Calculated properties

Crystal; Symmetry; System; Functional; Remark; Result
monoclinic Re2NiO8; C2/m; (001) face, outermost layer O, subsurface Re, from the bulk band edges; HSE06; -; E_vac − E_VBM 9.40 eV
monoclinic CsTi2P3O10F4; P2/c; -; r2SCAN; "has imaginary modes; without LO-TO splitting"; maximum zone-center phonon frequency (no LO-TO splitting) 1252 cm^-1